1. PdNb4Ta5 (P4/mmm), (101)-oriented surface, 12.8 Å thick film: r2SCAN mean nearest-neighbor separation 2.742 Å, height difference between the highest and lowest nuclei in the film 11.87 Å, shortest interatomic distance 2.603 Å